Calculated properties

chromium ditelluride [Cmce, orthorhombic] by r²SCAN+rVV10 → wavelength (dip in reflectance) 600 nm, reflectance (dip in reflectance) 32 %
hexagonal CdSe (11-20)/FeSe2 (010) by r²SCAN+rVV10 → work of separation 0.349 J/m², shortest distance across 2.64 Å, interface dipole -0.149 eV
Cd2Be2SSe3 [P3m1] by DFT (PBEsol) → volume 21.5 Å³/atom
schuetteite (basic mercuric sulfate) [P31, trigonal] by r2SCAN meta-GGA → hole mass (in the ab plane) 2.1 m_e, hole mass (along c) 8.9 m_e
LiTl2InF6 [Fm-3m, cubic] by r²SCAN shifted to the HSE06 gap → onset of direct absorption at 10 per μm 5.27 eV, direct absorption at 589 nm 0.00 per μm, efficiency of an ideal solar cell 0.5 μm thick by direct absorption 0.0 %
alpha-quartz SiO2 [P3221], As on Si's site next to Mg on Si's site by HSE06 hybrid DFT (remark: the host may rearrange around As_Si–Mg_Si(+2); the host may rearrange around As_Si–Mg_Si(+1)) → transition level above valence band (+2/+1) 0.60 eV, transition level below conduction band (+2/+1) 7.18 eV
Al0.3125Ga0.6875Sb/GaSb on GaSb(110) by HSE06 + SOC → electron barrier from the first layer into the second -0.259 eV, hole barrier from the first layer into the second -0.131 eV, calculated first layer's gap 0.983 eV, calculated second layer's gap 0.593 eV
PdSb2 (100)/TeO2 (101) by r²SCAN+rVV10 (remark: this method failed a lab check: work of separation) → work of separation 0.36 J/m²
CuGaSeS [Cc, monoclinic] by HSE06 + SOC → undoped Seebeck coefficient with scattering by density of states (900 K) -959 μV/K
VNiSi [Pnma] by DFT (PBEsol) → density of states within about 0.4 eV of the Fermi level 0.798 states/eV per atom
V3MoC4 [P4/mmm, tetragonal], using the V3CrC4 cell parameters by GFN1-xTB (tight binding) → shear modulus (Hill average) 134.5 GPa, Young's modulus (Hill average) 354.4 GPa, elastic constant C11 532.4 GPa, elastic constant C12 304.5 GPa, elastic constant C13 166.9 GPa, elastic constant C33 581.8 GPa
Lu2Ti4O11 [C2/c], Cl on O's site, site 8f at 0.22 0.15 0.79 by HSE06 hybrid DFT (remark: further charges may be stable) → transition level above valence band (+1/0) 3.94 eV, transition level below conduction band (+1/0) 0.87 eV
Rh2PdSn [I4/mmm] by PBEsol+SOC → density of states within about 0.2 eV of the Fermi level 1.302 states/eV per atom, mean Fermi velocity 2.431 10⁵ m/s
Fr3Sn2Br7 [I4/mmm, tetragonal] by r²SCAN+rVV10 → field gradient Vzz (Sn) -0.138 ×10²¹ V/m², field gradient's asymmetry (Sn) 0.00
RbCsI2S6 [Pm, monoclinic] by HSE06 hybrid DFT → formation energy -0.01 eV/atom
Ba2Au7Sn [P-4m2] by r2SCAN meta-GGA → formation energy -0.53 eV/atom
wurtzite zinc selenide [P63mc, hexagonal] by DFT (PBEsol) → bulk modulus 66 GPa; vs measured: ZnSe (F-43m): bulk modulus 64 GPa
C14H9Cl2N [P-1] by r²SCAN+rVV10 → energy above hull 222 meV/atom, cohesive energy 5.29 eV/atom, density 1.58 g/cm³
CaTaGe [P4/nmm] by DFT (PBEsol) (remark: without LO-TO splitting) → highest zone-center phonon frequency 223 cm-1
DyMgIn [P-62m, hexagonal] by r2SCAN meta-GGA → phonon energy below which half of the resistivity at 77 K lies 10 meV
Ir2MnGa [Fm-3m] by r2SCAN meta-GGA → largest atomic moment 3.74 μB, magnetisation 0.00 T, size of the spin polarisation at Fermi level 0.00 %, lead of parallel spins over the best other order -40 meV per magnetic atom
YOF (0001)/GeS (100) by r²SCAN+rVV10 → work of separation 0.28 J/m², shortest distance across 2.89 Å, interface dipole 0.06 eV
MoRuRhPt [Pmmm, orthorhombic] by DFT (PBEsol) → lowest optical phonon at the zone centre (negative if imaginary) 94.76 cm⁻¹, electron-phonon coupling constant λ 0.591, electrons' mean free path at 300 K 4.191 nm
In4AsP3 [Amm2, orthorhombic], 300 K by r²SCAN+rVV10 → median free path (heat carriers) 580 nm, median speed (heat carriers) 2.4 km/s, median lifetime (heat carriers) 260 ps
Ag2BeGeS4 [I-4, tetragonal], F_S, at the chemical potential limit most favorable to the defect by r²SCAN with HSE06 band edges → formation energy with Fermi level at valence band top (charge +1) 0.86 eV, formation energy with Fermi level at valence band top (charge 0) 1.92 eV, formation energy with Fermi level at valence band top (charge -1) 3.11 eV
CuTaO3F [P-1] by r²SCAN+U → volume 12.5 Å³/atom
MnFe3 [P63/mmc, hexagonal] by r2SCAN meta-GGA → magnetisation 0.73 T, spin polarisation at Fermi level -61 %
TlAgF5 [Immm] by HSE06 hybrid DFT → calculated least direct gap 2.61 eV, calculated band gap with spin-orbit coupling 2.25 eV
CaSe3 [Pc, monoclinic], using the BaSe3 cell parameters by DFT (PBEsol) → lowest optical phonon at the zone centre (negative if imaginary) 23.13 cm⁻¹
C18H32N8O2 [P-1, triclinic] by r²SCAN+rVV10 → bulk modulus 14 GPa
argutite (germanium dioxide), nearest-neighbor Al_Ge–Al_Ge pair by HSE06 hybrid DFT → binding energy (positive if they attract) (Al_Ge(0) + Al_Ge(0) → Al_Ge–Al_Ge(0)) 0.26 eV, binding energy (positive if they attract) (Al_Ge(-1) + Al_Ge(0) → Al_Ge–Al_Ge(-1)) 0.25 eV, binding energy (positive if they attract) (Al_Ge(-1) + Al_Ge(-1) → Al_Ge–Al_Ge(-2)) -0.37 eV
Mg2Nb2Ir3 [R-3m], 193Ir Mössbauer spectrum by r2SCAN meta-GGA → mean isomer shift against Ir metal 1.30 mm/s